Computed values

At the r2SCAN level, Al3GdGe (space group No. 156) shows a total magnetic moment of 0.00 μB per formula unit.
According to r²SCAN+rVV10, HO2PdRa2 (space group No. 71) has a magnetic moment of 0.00 μB/formula unit.
According to r2SCAN, AgIr3Zn4 (space group No. 229) has a magnetic moment per formula unit of 0.00 μB.
According to AM05, Ag2Ti (space group No. 63) (remark: not the ground state) has a net moment per formula unit of 0.58 μB.